Simulation summary

MnB2 (manganese diboride) (#191) by DFT-r2SCAN (remark: not the ground state; doubtful) => unit cell volume 23.98 Å³, number of formula units Z 1
rubidium protactinium tantalum oxide (Rb2PaTaO6) (#194) by DFT-r2SCAN => volume of the unit cell 637.6 Å³, number of atoms in the cell 40, volume per atom 15.94 Å³
AuCl3 (auric chloride) (#14) by r2SCAN+D3(BJ) => unit cell volume (Z = 4) 414.7 Å³
yttrium aluminum nitride (YAl7N8) (#8) by DFT-r2SCAN => unit-cell volume (Z = 2) 360.3 Å³, volume per atom 11.26 Å³